Computed values

| formula | space group | method | remark | result |
|---|---|---|---|---|
| hcp Dy | P63/mmc | vdW-DF3-opt2 | - | unit cell volume 60.56 Å³; number of atoms in the cell 2 |
| tetragonal Au2Sc3Zr | P4/mmm, no. 123 | SOGGA11 | - | unit cell volume 128.6 Å³; number of formula units Z 1 |
| tetragonal In4N5Y | I-4m2, no. 119 | DFT-PBEsol | - | unit cell volume (20 atoms) 318.9 Å³ |
| Sc2TiNbGe2 | P-4m2 | DFT (r2SCAN) | - | unit cell volume 112.4 Å³; number of formula units Z 1 |
| monoclinic AsSe2Tl | P21/c, no. 14 | revTPSS | - | unit cell volume 1742 Å³; number of atoms in the cell 64 |
| orthorhombic Pb3S4Zn | Pmm2, no. 25 | PET-OMat-S (machine-learned potential) | - | unit cell volume (Z = 1) 209.0 Å³ |
| cubic diamond (C) | - | SCC-DFTB (tight binding) | - | unit cell volume (8 atoms) 45.03 Å³; volume per atom 5.629 Å³ |
| triclinic AgAuSeSiSrTe3 | P1, no. 1 | DFT (r2SCAN) | - | unit cell volume (8 atoms) 242.8 Å³ |
| TaMo4 | C2/m | MACE-MPA-0 (machine-learned potential) | - | unit cell volume 161.9 Å³; number of atoms in the cell 10; volume per atom 16.19 Å³ |
| trigonal Li2Nb2Se3Te | P3m1, no. 156 | MS2 | - | unit cell volume (8 atoms) 152.5 Å³ |
| orthorhombic F6Li2RbY | Pmc21, no. 26 | DFT (r2SCAN) | - | unit cell volume (20 atoms) 267.8 Å³ |
| rhombohedral H4TaV | R-3m, no. 166 | DFT (r2SCAN) | - | unit cell volume (hexagonal axes, Z = 3) 128.9 Å³ |
| tetragonal HMo | P42/mmc, no. 131 | TPSS | - | unit cell volume 37.84 Å³; number of atoms in the cell 4 |
| monoclinic Ce2LiO6Ru | C2/m, no. 12 | SevenNet-l3i5 (machine-learned potential) | - | unit cell volume 241.6 Å³; number of atoms in the cell 20 |
| monoclinic CoNi | Cm, no. 8 | DFT (r2SCAN) | - | unit cell volume (12 atoms) 127.2 Å³; volume per atom 10.60 Å³ |
| NbNiB2 | Pnma | DFT-PBE | - | unit cell volume 155.0 Å³; number of atoms in the cell 16 |
| cubic BiCuSn | F-43m, no. 216 | DFT (LDA) | - | unit cell volume 278.8 Å³; number of formula units Z 4 |
| tetragonal C2HfSn | P-4m2, no. 115 | DFT-PBEsol | - | unit cell volume (4 atoms) 63.64 Å³ |
| trigonal TaTi2W3 | P3m1, no. 156 | DFT-PBEsol | - | unit cell volume (Z = 1) 95.87 Å³ |
| orthorhombic Er9Fe10Ge10 | Immm, no. 71 | DFT-PBE | - | unit cell volume 1001 Å³; number of formula units Z 2; volume per atom 17.26 Å³ |
| PSI3 | P21/m | r2SCAN+D4 | - | unit cell volume 427.7 Å³; number of formula units Z 2 |
| rhombohedral K3Pm3S8Zr | R-3m, no. 166 | r2SCAN+rVV10 | - | unit cell volume (hexagonal axes) 1252 Å³; number of atoms in the cell 45 |
| hexagonal B4MgO7 | P6122, no. 178 | DFT (r2SCAN) | - | unit cell volume (72 atoms) 551.5 Å³ |
| Cu3Mg(OH)6Cl2 | P-3m1 | HSEsol | - | unit cell volume 189.4 Å³; number of formula units Z 1 |
| orthorhombic Ag3S2Te2V | Cmm2, no. 35 | DFT (r2SCAN) | - | unit cell volume (Z = 2) 470.1 Å³ |
| trigonal AlSnSr | P-3m1, no. 164 | DFT (r2SCAN) | - | unit cell volume 176.5 Å³; number of formula units Z 2 |
| KTl4 | I4/mmm | DFT (r2SCAN) | - | unit cell volume 347.7 Å³; number of formula units Z 2; volume per atom 34.77 Å³ |
| orthorhombic BiScZr2 | Cmcm, no. 63 | DFT (r2SCAN) | - | unit cell volume 390.3 Å³; number of atoms in the cell 16 |
| tetragonal H4Mg2Ni | P-421c, no. 114 | DFT (r2SCAN) | - | unit cell volume (14 atoms) 139.0 Å³; volume per atom 9.930 Å³ |
| Cu2CdSiTe2Se2 | C2 | DFT (r2SCAN) | - | unit cell volume 401.0 Å³; number of atoms in the cell 16 |
| trigonal FeO6OsSr | P312, no. 149 | DFT (r2SCAN) | doubtful: the cell isn't fully relaxed | unit cell volume (Z = 1) 119.8 Å³ |
| Ga2Al2P3As | Cm | DFT-PBE | - | unit cell volume 344.6 Å³; number of formula units Z 2 |